| Crystal | Symmetry | System | Method | r²SCAN-calculated mean κph at 300 K [W/(m·K)] | κ_lat along the lowest-conductivity axis (T = 300 K, BTE, r²SCAN) [W/(m·K)] | max-to-min anisotropy ratio of the phonon thermal conductivity at 300 K from r²SCAN BTE calculations | Mean ratio of phonon line width to phonon frequency at 300 K (DFT-BTE, r2SCAN) [%] |
|---|---|---|---|---|---|---|---|
| AlGa2N3 | P3m1 | temperature: 300 | Boltzmann equation in r²SCAN | 116.9 | 54.18 | 2.74 | 0.18 |